Calculated properties

NaBC7 (001) surface [P1, triclinic] / r2SCAN / surface energy 0.3 J/m²